## KFeMo₂O₈ in P3̄m1
r2SCAN+U results
O 2p orbital occupancy per atom: 4.8
O 2p-band center vs. VBM (occupied states): -1.86 eV